1. ZrSe₂ (R3̄m): RPA@r²SCAN ΔHf -1.5 eV/atom
2. In₃Ga₅P₄As₄ (Cm): PBEsol volume per atom 23 Å³ per atom
3. Ca₂GeF₈ (C2/m): PET-MAD-S 1.6 (machine-learned potential) (remark: without LO-TO splitting) highest optical phonon frequency at Γ 681 cm^-1
4. Ba₂MgTe₂I₂ (I4/mmm): SevenNet-0 (machine-learned potential) wavenumber of the lowest-lying optical phonon at the Brillouin zone centre (negative if imaginary) -27.74 cm^-1